First-principles data

dolomite-type BaTiB2O6, conduction electrons; HSE06 with spin–orbit coupling; S (900 K, doping 1e+18 cm⁻³) -777 μV K⁻¹; S (900 K, doping 1e+19 cm⁻³) -579 μV K⁻¹; S (900 K, doping 1e+20 cm⁻³) -381 μV K⁻¹; S (900 K, doping 1e+21 cm⁻³) -193 μV K⁻¹
antiperovskite PbSr3O [Pm-3m], p-type conduction; HSE06 with spin–orbit coupling; S (900 K, doping 1e+18 cm⁻³) 46 μV K⁻¹; S (900 K, doping 1e+19 cm⁻³) 71 μV K⁻¹; S (900 K, doping 1e+20 cm⁻³) 99 μV K⁻¹
ZnCa2O3 [Immm], conduction electrons; HSE06 with spin–orbit coupling; S (900 K, doping 1e+18 cm⁻³) -510 μV K⁻¹; S (900 K, doping 1e+19 cm⁻³) -315 μV K⁻¹; S (900 K, doping 1e+20 cm⁻³) -138 μV K⁻¹
InTe [R-3m], electrons; HSE06 with spin–orbit coupling; S (900 K, doping 1e+18 cm⁻³) -525 μV K⁻¹; S (900 K, doping 1e+19 cm⁻³) -379 μV K⁻¹; S (900 K, doping 1e+20 cm⁻³) -192 μV K⁻¹; S (900 K, doping 1e+21 cm⁻³) -63 μV K⁻¹
ZrCa6S8 [Fm-3m], conduction electrons; r²SCAN with spin–orbit coupling; S (900 K, doping 1e+18 cm⁻³) -716 μV K⁻¹; S (900 K, doping 1e+19 cm⁻³) -518 μV K⁻¹; S (900 K, doping 1e+20 cm⁻³) -322 μV K⁻¹; S (900 K, doping 1e+21 cm⁻³) -138 μV K⁻¹
Bi2Sr4S [Cmce], p-type conduction; HSE06 with spin–orbit coupling; S (900 K, doping 1e+18 cm⁻³) 207 μV K⁻¹; S (900 K, doping 1e+19 cm⁻³) 379 μV K⁻¹; S (900 K, doping 1e+20 cm⁻³) 212 μV K⁻¹; S (900 K, doping 1e+21 cm⁻³) 74 μV K⁻¹
tetragonal scheelite VBiO4, conduction electrons; HSE06 with spin–orbit coupling; S (900 K, doping 1e+18 cm⁻³) -789 μV K⁻¹; S (900 K, doping 1e+19 cm⁻³) -590 μV K⁻¹; S (900 K, doping 1e+20 cm⁻³) -392 μV K⁻¹; S (900 K, doping 1e+21 cm⁻³) -196 μV K⁻¹
BaLaAgSe3 [Cmcm], holes; r²SCAN with spin–orbit coupling; S (900 K, doping 1e+18 cm⁻³) 683 μV K⁻¹; S (900 K, doping 1e+19 cm⁻³) 485 μV K⁻¹; S (900 K, doping 1e+20 cm⁻³) 292 μV K⁻¹; S (900 K, doping 1e+21 cm⁻³) 128 μV K⁻¹
wurtzite GaP [P63mc], p-type conduction; r²SCAN with spin–orbit coupling; S (900 K, doping 1e+18 cm⁻³) 644 μV K⁻¹; S (900 K, doping 1e+19 cm⁻³) 446 μV K⁻¹; S (900 K, doping 1e+20 cm⁻³) 255 μV K⁻¹; S (900 K, doping 1e+21 cm⁻³) 104 μV K⁻¹
ZrLu2O5 [Cmcm], p-type conduction; r²SCAN with spin–orbit coupling; S (900 K, doping 1e+18 cm⁻³) 791 μV K⁻¹; S (900 K, doping 1e+19 cm⁻³) 593 μV K⁻¹; S (900 K, doping 1e+20 cm⁻³) 394 μV K⁻¹; S (900 K, doping 1e+21 cm⁻³) 200 μV K⁻¹
tetradymite-type Sb2Te2Se, conduction electrons; r²SCAN with spin–orbit coupling (remark: The undoped crystal's own electrons and holes change the coefficient by 10 μV/K or more up to 10¹⁸ per cm³ at 300 K, up to 10¹⁹ at 600 K and up to 10¹⁹ at 900 K, and the second set's often at heavier doping and lower temperature too. Those values, of which some even have their sign reversed, hang on the gap, and on giving electrons and holes the same relaxation time. r2SCAN usually makes a gap too narrow. HSE06 gives these bands a gap of 0.03 eV); S (900 K, doping 1e+19 cm⁻³) -103 μV K⁻¹; S (900 K, doping 1e+20 cm⁻³) -170 μV K⁻¹
SrAl2Se4 [Cccm], holes; HSE06 with spin–orbit coupling; S (900 K, doping 1e+18 cm⁻³) 734 μV K⁻¹; S (900 K, doping 1e+19 cm⁻³) 535 μV K⁻¹; S (900 K, doping 1e+20 cm⁻³) 338 μV K⁻¹; S (900 K, doping 1e+21 cm⁻³) 146 μV K⁻¹
C4H6FKN2O6S [P-1], conduction electrons; HSE06 with spin–orbit coupling (remark: The electrons are so heavy that they may hop rather than move in bands, which the calculation assumes); S (900 K, doping 1e+18 cm⁻³) -774 μV K⁻¹; S (900 K, doping 1e+19 cm⁻³) -575 μV K⁻¹; S (900 K, doping 1e+20 cm⁻³) -376 μV K⁻¹; S (900 K, doping 1e+21 cm⁻³) -170 μV K⁻¹
Cr2CaSrO8 [I-4m2], p-type conduction; HSE06 with spin–orbit coupling (remark: The holes are so heavy that they may hop rather than move in bands, which the calculation assumes); S (900 K, doping 1e+18 cm⁻³) 888 μV K⁻¹; S (900 K, doping 1e+19 cm⁻³) 690 μV K⁻¹; S (900 K, doping 1e+20 cm⁻³) 492 μV K⁻¹; S (900 K, doping 1e+21 cm⁻³) 294 μV K⁻¹
Zn3(AsO4)2·4H2O [P-1], holes; r²SCAN with spin–orbit coupling (remark: The holes are so heavy that they may hop rather than move in bands, which the calculation assumes); S (900 K, doping 1e+18 cm⁻³) 854 μV K⁻¹; S (900 K, doping 1e+19 cm⁻³) 656 μV K⁻¹; S (900 K, doping 1e+20 cm⁻³) 458 μV K⁻¹; S (900 K, doping 1e+21 cm⁻³) 260 μV K⁻¹
Ba3BO3As [P63/mmc], p-type conduction; r²SCAN with spin–orbit coupling; S (900 K, doping 1e+18 cm⁻³) 714 μV K⁻¹; S (900 K, doping 1e+19 cm⁻³) 516 μV K⁻¹; S (900 K, doping 1e+20 cm⁻³) 316 μV K⁻¹; S (900 K, doping 1e+21 cm⁻³) 112 μV K⁻¹
Sc2VO4(AsO4) [I-4m2], holes; r²SCAN with spin–orbit coupling; S (900 K, doping 1e+18 cm⁻³) 846 μV K⁻¹; S (900 K, doping 1e+19 cm⁻³) 648 μV K⁻¹; S (900 K, doping 1e+20 cm⁻³) 451 μV K⁻¹; S (900 K, doping 1e+21 cm⁻³) 260 μV K⁻¹
SnAu2S3 [Cmc21], conduction electrons; HSE06 with spin–orbit coupling; S (900 K, doping 1e+18 cm⁻³) -677 μV K⁻¹; S (900 K, doping 1e+19 cm⁻³) -479 μV K⁻¹; S (900 K, doping 1e+20 cm⁻³) -284 μV K⁻¹; S (900 K, doping 1e+21 cm⁻³) -106 μV K⁻¹
bismuthinite (Bi2S3), p-type conduction; r²SCAN with spin–orbit coupling (remark: The undoped crystal's own electrons and holes change the coefficient by 10 μV/K or more up to 10¹⁸ per cm³ at 900 K, and the second set's often at heavier doping and lower temperature too. Those values hang on the gap, and on giving electrons and holes the same relaxation time. r2SCAN usually makes a gap too narrow); S (900 K, doping 1e+18 cm⁻³) 597 μV K⁻¹; S (900 K, doping 1e+19 cm⁻³) 560 μV K⁻¹; S (900 K, doping 1e+20 cm⁻³) 366 μV K⁻¹; S (900 K, doping 1e+21 cm⁻³) 186 μV K⁻¹
PtSnTe [Pca21], holes; HSE06 with spin–orbit coupling; S (900 K, doping 1e+18 cm⁻³) 73 μV K⁻¹; S (900 K, doping 1e+19 cm⁻³) 112 μV K⁻¹; S (900 K, doping 1e+20 cm⁻³) 242 μV K⁻¹; S (900 K, doping 1e+21 cm⁻³) 120 μV K⁻¹
Ba4Bi2O9 [P-1], electrons; HSE06 with spin–orbit coupling; S (900 K, doping 1e+18 cm⁻³) -618 μV K⁻¹; S (900 K, doping 1e+19 cm⁻³) -421 μV K⁻¹; S (900 K, doping 1e+20 cm⁻³) -229 μV K⁻¹; S (900 K, doping 1e+21 cm⁻³) -65 μV K⁻¹
RbNdO2 [R-3m], holes; r²SCAN with spin–orbit coupling; S (900 K, doping 1e+18 cm⁻³) 921 μV K⁻¹; S (900 K, doping 1e+19 cm⁻³) 723 μV K⁻¹; S (900 K, doping 1e+20 cm⁻³) 524 μV K⁻¹; S (900 K, doping 1e+21 cm⁻³) 326 μV K⁻¹
AlInSe2 [C2/c], p-type conduction; r²SCAN with spin–orbit coupling (remark: The undoped crystal's own electrons and holes change the coefficient by 10 μV/K or more up to 10¹⁸ per cm³ at 600 K and up to 10¹⁹ at 900 K, and the second set's often at heavier doping and lower temperature too. Those values, of which some even have their sign reversed, hang on the gap, and on giving electrons and holes the same relaxation time. r2SCAN usually makes a gap too narrow. HSE06 gives these bands a gap of 0.56 eV); S (900 K, doping 1e+18 cm⁻³) -41 μV K⁻¹; S (900 K, doping 1e+19 cm⁻³) 221 μV K⁻¹; S (900 K, doping 1e+20 cm⁻³) 222 μV K⁻¹; S (900 K, doping 1e+21 cm⁻³) 87 μV K⁻¹
ThAu2Si2 [I4/mmm], electrons; r²SCAN with spin–orbit coupling (remark: The undoped crystal's own electrons and holes change the coefficient by 10 μV/K or more up to 10²¹ per cm³ at 300 K, up to 10²¹ at 600 K and up to 10²¹ at 900 K, and the second set's often at heavier doping and lower temperature too. Those values, of which some even have their sign reversed, hang on the overlap, and on giving electrons and holes the same relaxation time. r2SCAN can close a real gap); S (900 K, doping 1e+18 cm⁻³) 3 μV K⁻¹; S (900 K, doping 1e+19 cm⁻³) 3 μV K⁻¹; S (900 K, doping 1e+20 cm⁻³) 3 μV K⁻¹; S (900 K, doping 1e+21 cm⁻³) 4 μV K⁻¹